DFT results

Zn3Sb2 (P-421m); hybrid DFT (HSE06); calculated Eg (with SOC) 0.00 eV
AlMgLa3SrO8 (Amm2, #38), p-type transport; r²SCAN with spin–orbit coupling; S at carrier concentration 1e+18 cm⁻³ and T = 300 K 701 uV/K; S at carrier concentration 1e+19 cm⁻³ and T = 300 K 502 uV/K; S at carrier concentration 1e+20 cm⁻³ and T = 300 K 305 uV/K; S at carrier concentration 1e+21 cm⁻³ and T = 300 K 118 uV/K
SiSe2 (I4/mcm), holes; HSE06 with spin–orbit coupling; S at carrier concentration 1e+18 cm⁻³ and T = 900 K 699 uV/K; S at carrier concentration 1e+19 cm⁻³ and T = 900 K 501 uV/K; S at carrier concentration 1e+20 cm⁻³ and T = 900 K 306 uV/K; S at carrier concentration 1e+21 cm⁻³ and T = 900 K 134 uV/K
Ti4BCl6 (P-421m); r²SCAN+U; net magnetization 0.00 μB per atom
LuVIr2SbAs (P-4m2); hybrid DFT (HSE06); volume 18.9 Å3/atom
CdCN2(01-12)/SrZn2P2(0001); r²SCAN+rVV10; work of separation per unit area 0.811 J m⁻²; d_min (film–substrate) 2.06 angstrom; interface dipole barrier -0.289 eV
scandium(III) selenide (Fddd, #70); DFT (r2SCAN); hole Fröhlich parameter αh 0.983; hole polaron stabilization energy 35 meV; hole-polaron mass m_pol 0.64 m_e; average LO phonon energy 35 meV
NaCl(110)/KAs(001); r²SCAN+rVV10; work of separation per unit area 0.249 J m⁻²; d_min (film–substrate) 3.00 angstrom; interface dipole barrier 0.442 eV
RhHfY (C2/m, #12); DFT (r2SCAN); g(EF) 0.62 per eV per atom
Zn2Cd3Se2Te3 (R3m, #160); DFT (r2SCAN); minimum optical phonon frequency ω_min at the Γ point (imaginary modes negative) 23.94 cm^-1
MnNaGeF5 (C2/c, #15); hybrid DFT (HSE06); calculated energy gap 4.88 eV
Ga2Ag2Te3Se (C2, #5); hybrid DFT (HSE06); calculated energy gap 1.26 eV
Al2Au3NiZr2 (P3m1, #156); DFT (r2SCAN) (remark: metallic, and in good metals electrons carry most of the heat); ratio of bulk to shear moduli (K/G) 2.50; vl 4.70 km s⁻¹; S-wave velocity VS 2.40 km s⁻¹; average speed of sound 2.69 km s⁻¹; θD 308 K; lower limit of lattice thermal conductivity 0.78 W/m-K
NbPtNiO6 (P42nm, #102); r²SCAN+U; O 2p electron count per atom (filled states) 4.9; occupied O 2p band center relative to the Fermi level -3.43 eV
LaPdP (P-6m2); hybrid DFT (HSE06); calculated energy gap 0.00 eV
ZnSrC (C2/m, #12); DFT (r2SCAN); mean Bader atomic volume of strontium 20.3 Å³; mean Bader atomic volume of zinc 27.0 Å³; mean Bader atomic volume of carbon 19.3 Å³
GeFBr (C2/m, #12); DFT (LDA); volume 21.0 Å3/atom
CdCe2Na3S6 (C2/m, #12); DFT (r2SCAN); net magnetization 0.00 μB per atom
ZnCd2MgSO3 (Pm, #6), +1.6% uniaxial deformation along [010], cell otherwise fixed; hybrid DFT (HSE06); calculated energy gap 1.77 eV
Na5CsSb2 (Immm, #71); r²SCAN+rVV10; minimum Na–Sb interatomic distance 2.99 angstrom; minimum Cs–Na interatomic distance 4.05 angstrom
AlCo2Si (P4/mmm, #123); DFT (r2SCAN); mean Bader atomic volume of cobalt 13.7 Å³; mean Bader atomic volume of aluminum 4.2 Å³; mean Bader atomic volume of silicon 11.7 Å³
InNaK2Br6 (P21/c, #14); r²SCAN+rVV10; energy above the convex hull 0.0 meV/atom; atomization energy per atom 3.03 eV atom⁻¹; ρ_calc 3.75 g cm⁻³
BaZr0.905Ti0.095O3 (Pm-3m), random alloy; DFT (r2SCAN); volume 14.7 Å3/atom
Ni6Ti7 (R-3m, #166); PET-OMat-S (machine-learned potential); polycrystalline shear modulus in the Voigt-Reuss-Hill approximation 67.98 GPa; isotropic Young's modulus in the Voigt–Reuss–Hill (VRH) scheme 176.5 GPa; C11 263.9 GPa; C12 93.44 GPa; C13 88.91 GPa; C33 242.4 GPa